Crystal  Space group  Method  ΔH_f [eV atom⁻¹]
Au3AsS3  R3c  r2SCAN+rVV10  -0.1
Ag2CdSiSe4  I-42m  r2SCAN+rVV10  -0.4
Sc2GeTe  R-3m  r2SCAN+rVV10  -1.2
Fe2Ga3  P-3m1  r2SCAN  -0.1